Calculated properties

As measured, SiS2 (Ibam) has a cohesive energy of 4.21 eV per atom (heats of formation). As measured, SiS2 (orthorhombic, Ibam) has a density of 2.02 g/cm³. According to r2SCAN+rVV10, SiS2 (P21/c) has an E_hull of 0.0 meV atom⁻¹, a cohesive energy (E_coh) of 4.41 eV atom⁻¹ and a ρ_calc of 2.23 g cm⁻³.
At the r2SCAN meta-GGA level, Sr3Ce2HfN6 (C2/m) shows an E_hull of 21 meV atom⁻¹, a cohesive energy (E_coh) of 5.49 eV atom⁻¹, a ρ_calc of 6.91 g cm⁻³ and a DFT+SOC formation energy of -1.453 eV atom⁻¹.
At the r2SCAN+rVV10 level, Rb2AgTaTe4 (Fddd) shows an E_hull of 0.0 meV atom⁻¹, a cohesive energy (E_coh) of 3.65 eV atom⁻¹, a ρ_calc of 5.37 g cm⁻³ and a DFT+SOC formation energy of -0.745 eV atom⁻¹.
According to r2SCAN meta-GGA, AgBiZnF6 (P-31c) has an E_hull of 95 meV atom⁻¹, a cohesive energy (E_coh) of 3.52 eV atom⁻¹, a ρ_calc of 5.99 g cm⁻³ and a DFT+SOC formation energy of -2.131 eV atom⁻¹.
At the r2SCAN+U level, Na2SrUF8 (I-4m2) shows an E_hull of 14 meV atom⁻¹ and a ρ_calc of 5.00 g cm⁻³.
According to r2SCAN meta-GGA, BaLaZnAmO5 (Fmmm) has an E_hull of 22 meV atom⁻¹, a cohesive energy (E_coh) of 5.57 eV atom⁻¹ and a ρ_calc of 8.20 g cm⁻³.
At the r2SCAN+U level, AuCrO2 (R-3m) shows an E_hull of 0.0 meV atom⁻¹, a ρ_calc of 9.67 g cm⁻³ and a DFT+SOC formation energy of -1.573 eV atom⁻¹.
At the r2SCAN+rVV10 level, HfSe4Br2Cl4 (P-1) shows an E_hull of 9 meV atom⁻¹, a cohesive energy (E_coh) of 3.35 eV atom⁻¹, a ρ_calc of 4.12 g cm⁻³ and a DFT+SOC formation energy of -1.011 eV atom⁻¹.
At the r2SCAN meta-GGA level, LiCdF4 (P-1) shows an E_hull of 93 meV atom⁻¹, a cohesive energy (E_coh) of 3.25 eV atom⁻¹ and a ρ_calc of 4.56 g cm⁻³.
According to r2SCAN+rVV10, Tm2Te3 (Fddd) (remark: 4f levels left out) has an E_hull of 0.0 meV atom⁻¹, a ρ_calc of 7.25 g cm⁻³ and a DFT+SOC formation energy of -1.619 eV atom⁻¹.
At the r2SCAN+rVV10 level, Tl6TeI2Cl2 (C2/m) shows an E_hull of 61 meV atom⁻¹, a cohesive energy (E_coh) of 2.76 eV atom⁻¹, a ρ_calc of 7.10 g cm⁻³ and a DFT+SOC formation energy of -0.669 eV atom⁻¹.
According to r2SCAN+rVV10, RbNaZn2Sb2 (P-3m1) has an E_hull of 3 meV atom⁻¹, a cohesive energy (E_coh) of 2.26 eV atom⁻¹, a ρ_calc of 4.65 g cm⁻³ and a DFT+SOC formation energy of -0.444 eV atom⁻¹.
At the r2SCAN meta-GGA level, Cs2NaGaF6 (R-3m) shows an E_hull of 0.0 meV atom⁻¹, a cohesive energy (E_coh) of 4.13 eV atom⁻¹ and a ρ_calc of 4.65 g cm⁻³.
At the r2SCAN meta-GGA level, CsScF4 (Cmcm) shows an E_hull of 9 meV atom⁻¹, a cohesive energy (E_coh) of 5.26 eV atom⁻¹ and a ρ_calc of 3.62 g cm⁻³.
When CaAlSiO4(OH) (P212121) is measured, the density is 3.42 g/cm³ (vuagnatite, calculated from unit cell, X-ray density). At the r2SCAN meta-GGA level, CaAlSiO4(OH) (P212121) shows an E_hull of 0.0 meV atom⁻¹, a cohesive energy (E_coh) of 5.93 eV atom⁻¹ and a ρ_calc of 3.43 g cm⁻³.
According to r2SCAN meta-GGA, Bi2ZnO6 (P-31m) has an E_hull of 162 meV atom⁻¹, a cohesive energy (E_coh) of 3.50 eV atom⁻¹, a ρ_calc of 8.36 g cm⁻³ and a DFT+SOC formation energy of -0.837 eV atom⁻¹.
According to r2SCAN+rVV10, K3NdTb2Te6 (C2/m) (remark: 4f levels left out) has an E_hull of 1 meV atom⁻¹, a ρ_calc of 5.22 g cm⁻³ and a DFT+SOC formation energy of -1.651 eV atom⁻¹.
At the r2SCAN+U level, Ba2CuO2F2 (I4/mmm) shows an E_hull of 74 meV atom⁻¹ and a ρ_calc of 5.74 g cm⁻³.
According to r2SCAN+U, Cs2WBrF6 (C2/m) has an E_hull of 25 meV atom⁻¹ and a ρ_calc of 4.56 g cm⁻³.
According to r2SCAN meta-GGA, La2CuS4 (P21/c) has an E_hull of 1 meV atom⁻¹, a cohesive energy (E_coh) of 5.26 eV atom⁻¹ and a ρ_calc of 5.02 g cm⁻³.
At the r2SCAN meta-GGA level, Ba3CdTa2O9 (P-3m1) shows an E_hull of 0.0 meV atom⁻¹, a cohesive energy (E_coh) of 6.31 eV atom⁻¹, a ρ_calc of 7.84 g cm⁻³ and a DFT+SOC formation energy of -3.060 eV atom⁻¹.
According to r2SCAN meta-GGA, K2SbClF6 (P1) has an E_hull of 49 meV atom⁻¹, a cohesive energy (E_coh) of 3.70 eV atom⁻¹, a ρ_calc of 2.86 g cm⁻³ and a DFT+SOC formation energy of -2.616 eV atom⁻¹.
At the r2SCAN+U+rVV10 level, RbFe2AuCl8 (P-1) shows an E_hull of 77 meV atom⁻¹, a ρ_calc of 3.32 g cm⁻³ and a DFT+SOC formation energy of -1.078 eV atom⁻¹.
At the r2SCAN meta-GGA level, LiLaNiSn (F-43m) shows an E_hull of 74 meV atom⁻¹, a cohesive energy (E_coh) of 3.89 eV atom⁻¹, a ρ_calc of 6.89 g cm⁻³ and a DFT+SOC formation energy of -0.539 eV atom⁻¹.